DFT results

Ba5CuC2O2 (C2/m) / r²SCAN / V/N 27.3 Å3/atom
Rh2Si deposited on Si(100) / r²SCAN / interfacial energy 0.46 J m⁻²